DFT results

CaMgAu2 (P4/mmm) / HSE06 / wavenumber of the lowest-lying optical phonon at the Brillouin zone centre (negative if imaginary) 58.30 cm-1
Al8NP7 (P-4m2) / GFN1-xTB (tight binding) / wavenumber of the lowest-lying optical phonon at the Brillouin zone centre (negative if imaginary) 104.5 cm-1
Cs3Pr2NdSe6 (C2/m) / r2SCAN+rVV10 / heat of formation -2.02 eV atom⁻¹
Ge4C (R3m) / r2SCAN / wavenumber of the lowest-lying optical phonon at the Brillouin zone centre (negative if imaginary) 54.40 cm-1
monolayer MoSi2N4 on Ir(111) / r2SCAN+rVV10 with HSE06 band edges (remark: this method failed a lab check: a barrier's change between two contacts, against spectra) / electron Schottky barrier 1.19 eV / hole Schottky barrier 1.19 eV
Sc2MnRh3 (P-3m1), (10-10)-oriented surface, 11.5 Å thick layer / AM05 / density of states N(E) averaged over approximately E_F ± 0.2 eV 0.539 states/eV per atom / spin polarization P close to the Fermi level 7.38 % / largest single-site spin moment (m_max) 3.829 μ_B
Rb2AuNiF6 (Fm-3m) / PBEsol / heat of formation -1.90 eV atom⁻¹
Ca2Ag5Al5 (Pmmm) / r2SCAN / elastic tensor component C11 178 GPa / elastic tensor component C12 43.9 GPa / elastic tensor component C13 50.9 GPa / elastic tensor component C22 142 GPa / elastic tensor component C23 45.2 GPa / elastic tensor component C33 131 GPa